Computed values

When CuHgF4 [I4/mcm] is calculated with r²SCAN, the unit cell volume (24 atoms) is 308.9 Å³.
When Sc12Co5Al [Immm] is calculated with GGA-PBEsol, the unit cell volume (36 atoms) is 663.8 Å³.